Within DFT-r2SCAN, Al12Ce3Ru4 (P6_3/mmc) is found to have a DOS at the Fermi level of 0.43 per eV per atom.

Within DFT-r2SCAN, Ca3PtZn3 (C2/m) is found to have a DOS at the Fermi level of 0.54 per eV per atom.

Within DFT-r2SCAN, Rh4GeAs3 (Pm) is found to have a DOS at the Fermi level of 0.40 per eV per atom.

Y3PtAl5 (P-62m) was studied in DFT-r2SCAN, where its DOS at the Fermi level equals 0.27 per eV per atom.

Within DFT-r2SCAN, Ru2SnZr (P4/mmm) is found to have a DOS at the Fermi level of 0.095 per eV per atom.

In5NiZr2 (P4_2/mnm) was studied in DFT-r2SCAN, where its DOS at the Fermi level equals 0.36 per eV per atom.

Within DFT-r2SCAN, Al12Pd7Y2 (P-6) is found to have a DOS at the Fermi level of 0.20 per eV per atom.

Cu5SbSi (P4/mmm) was studied in DFT-r2SCAN, where its DOS at the Fermi level equals 0.23 per eV per atom.

AmS3Tl3 (P2_1/m) was studied in r2SCAN+rVV10, where its DOS at the Fermi level equals 0.39 per eV per atom.

Co8MgY3 (R3m) was studied in DFT-r2SCAN, where its DOS at the Fermi level equals 0.89 per eV per atom.

Within DFT-r2SCAN, Al5LiY6 (Cmmm) is found to have a DOS at the Fermi level of 0.40 per eV per atom.

Cu11Ga (Cmmm) was studied in DFT-r2SCAN, where its DOS at the Fermi level equals 0.30 per eV per atom.